First-principles data

compound & symmetry & method & remark & total magnetic moment [μB per formula unit] \\
\hline
TaMnFe2Co4As4 & #6 & rMS-RPBEl & another spin order may be lower & 11.10 \\
TlPb4Se5 & #139 & r²SCAN & - & 0.00 \\
ZnMn2Se4 & #227 & PW91 & - & 7.4 \\
MnO & R-3m & PBEsol+U & - & 0.00 \\
CdMnSiO5 & C2/c & r²SCAN & - & 0.00 \\
Cr2FeIr & #47 & r²SCAN & - & 3.17 \\
CrCu2ZnN & #123 & PBEsol & another spin order may be lower & 1.29 \\
Co12NiPd3 & #187 & r²SCAN & another spin order may be lower & 23.20 \\
NaPd3O4 & #223 & r²SCAN & - & 0.00 \\
1T-VSe2 & - & PBE & in its own antiferromagnetic order & 0.00 \\
Li2Cu7Zn3 & #69 & r²SCAN & - & 0.00 \\
Hf4CuAl2 & #65 & r²SCAN & - & 0.00 \\
Mg3SbN & Pm-3m & r2SCAN+rVV10 & - & 0.00 \\
Nd2SnI2 & R-3m & r²SCAN & 4f moments left out & 0.00 \\
Li3CaCoN3 & #148 & r²SCAN & - & 4.0 \\
Be2PH & R-3m & r²SCAN & - & 0.00 \\